Calculated properties

wolframite-type MoMgO4 (space group P2/c); DFT (r2SCAN); unit-cell volume: 130.6 Å³; number of atoms in the cell: 12
CaC2-type SrC2; DFT-PBEsol; unit-cell volume: 110.5 Å³; number of formula units Z: 2
PbGe11 (space group P3m1); PET-OMAD-S (machine-learned potential); unit-cell volume: 290.1 Å³; number of atoms in the cell: 12
PtWTa2SiGe3 (space group Pm); DFT-PBE; unit-cell volume: 129.8 Å³; number of atoms in the cell: 8